Computed values

r2SCAN run on LaMoO4Br (space group Pc, #7) finished: high-frequency relative permittivity = 4.38, ionic part of the relative permittivity = 9.91, refractive index = 2.09, birefringence = 0.036, electronic zero-frequency reflectivity R(0) = 0.125, electronic polarizability volume = 14.8 Å³ per formula unit
r2SCAN+U and HSE06 run on h-indium manganite (space group P63cm, #185) finished: high-frequency relative permittivity = 4.90, ionic part of the relative permittivity = 11.1, refractive index = 2.21, birefringence = 0.105, electronic zero-frequency reflectivity R(0) = 0.143, electronic polarizability volume = 7.82 Å³ per formula unit
r2SCAN run on TlCu2TaS4 (space group Ama2, #40) (remark: has imaginary modes) finished: high-frequency relative permittivity = 6.01, refractive index = 2.45, birefringence = 0.143, electronic zero-frequency reflectivity R(0) = 0.177, electronic polarizability volume = 28.1 Å³ per formula unit, highest longitudinal-optic (LO) polar mode frequency = 435 cm⁻¹
HSE06 run on FeTa2F12 (space group P-1, #2) finished: high-frequency relative permittivity = 2.25, refractive index = 1.50, birefringence = 0.008, electronic zero-frequency reflectivity R(0) = 0.040, electronic polarizability volume = 14.1 Å³ per formula unit